Within DFT-r2SCAN, CaCo2N2 [Immm] is found to have a volume of 12 Å^3/atom.
Within DFT-HSE06, LiCu2(BF4)F4 [P21/c] is found to have a calculated Eg (direct) of 3.62 eV.
BaLa₂O₄ [Pnma] was studied in DFT-r2SCAN, where its volume equals 18 Å^3/atom.
Within G0W0@r2SCAN (with r2SCAN's spin-orbit coupling added), Ca2Sn2S3I2 [P-3m1] is found to have a minimum vertical band gap from one-shot GW with spin-orbit coupling of 1.50 eV and a calculated minimum direct gap minus fundamental gap from G0W0 with spin-orbit coupling of 0.00 eV.
SrPtGeSb₂ [I4mm] was studied in r2SCANh, where its volumetric mass density equals 8.12 g/cm³.
Within DFT-r2SCAN, YNiTl [Pnma] is found to have a formation energy from the elements of -0.4 eV/atom.
Within r2SCAN+rVV10, cesium hexafluorobismuthate [R3̄] is found to have a formation energy from the elements of -2.5 eV/atom.
Nb₂Ni₃Al [P6₃/mmc] was studied in DFT-r2SCAN, where its volumetric mass density equals 8.06 g/cm³, its ΔE vs. competing phases equals 7 meV/atom, its energy of cohesion equals 5.44 eV/atom and its electronic DOS g(EF) equals 0.94 per eV per atom.
rubidium uranate [I4/mmm] was studied in r2SCAN+rVV10, where its volume equals 19 Å^3/atom.
NiZrF₆ [R3̄] was studied in r2SCAN+U, where its volume equals 14 Å^3/atom.
Ru₂Al₃ [I4/mmm] was studied in DFT-r2SCAN (remark: doubtful), where its electronic density of states near the Fermi level (within about 0.2 eV) equals 0.237 states/eV per atom.
Within DFT-r2SCAN, Li₄MnOF₄ [I4/mmm] is found to have a volumetric mass density of 3.24 g/cm³, a ΔE vs. competing phases of 57 meV/atom and an energy of cohesion of 4.45 eV/atom.
Within r2SCAN+U, Sr₂Mn₂O₅ [Ama2] is found to have a calculated Eg of 2.3 eV.
Within RPBE, ZrPdP(210) [Pnma] (remark: on (210), nearest to P and Zr) is found to have a dissociative adsorption barrier of gas-phase N₂ (RPBE) of 2.23 eV, an activation barrier Ea for N₂(ads) dissociation calculated with the RPBE functional of 2.57 eV and a RPBE transition-state energy for N₂ dissociation of 2.23 eV.
Within SevenNet-l3i5 (machine-learned potential), HfZrCAs [P3m1] (remark: doubtful: it relaxed to a cell whose proportions differ from the given one's by over 8%) is found to have a lowest ω_opt(Γ) (< 0 if imaginary) of 120.6 cm⁻¹.
Within DFT-r2SCAN, YNi4Ga2 [P42/mnm] is found to have a volume of 14 Å^3/atom.